DFT results

We ran r2SCAN on a Hf2Ga contact to AlN (10-10) and found that its γ_int is 1.61 J/m².